Computed values

Calculations on the random-alloy phase of Zr3.75La1.25Si4 in P4_12_12, #92 with r2SCAN yield an E_f of -0.76 eV per atom. Calculations on the Fe-Co-Rh compound Fe3Co2Rh in P4/mmm, #123 with r2SCAN+rVV10 yield a density of 8.96 g/cm3, a formation energy with respect to competing phases of 9 meV/atom, a cohesive energy (E_coh) of 5.31 eV per atom and a total density of states (TDOS) at E_F of 0.51 per eV per atom. Calculations on the lanthanum aluminum selenide LaAlSe2 in Pm, #6 with r2SCAN yield a bulk elastic modulus of 61 GPa. With r2SCAN, we obtain for TaMoCo4 in P-3m1 a total DOS at the Fermi energy calculated with SOC of 1.03 per eV per atom.